{"formula": "PdTlFr₂F₆", "sg": "Fm3̄m, cubic", "xc": "r²SCAN", "cell volume V (40 atoms) [Å³]": 816.4}
{"formula": "Zn₂Hg₂S₃Se", "sg": "P3m1, trigonal", "xc": "PET-OMAD-S (machine-learned potential)", "cell volume V [Å³]": 183.2, "number of formula units Z": 1}
{"formula": "ordered GaP₀.₆Sb₀.₄", "sg": "Imm2, orthorhombic", "xc": "r2SCAN+D3(BJ)", "cell volume V (20 atoms) [Å³]": 460.3}
{"formula": "SnFe₅", "sg": "P3̄m1, trigonal", "xc": "r²SCAN", "cell volume V (6 atoms) [Å³]": 78.84}
{"formula": "Mo₂O₃", "sg": "R3̄c, rhombohedral", "xc": "r2SCAN+SOC", "cell volume V (hexagonal axes, 30 atoms) [Å³]": 313.7}
{"formula": "GaNiTa₄", "sg": "I422, tetragonal", "xc": "r²SCAN", "cell volume V (12 atoms) [Å³]": 193.6}
{"formula": "Ga₂Cr₅Hf", "sg": "P4̄m2, tetragonal", "xc": "PBEsol", "cell volume V (Z = 1) [Å³]": 103.4}
{"formula": "AlSiAs", "sg": "P3m1, trigonal", "xc": "r²SCAN", "cell volume V [Å³]": 132.5, "number of atoms in the cell": 6}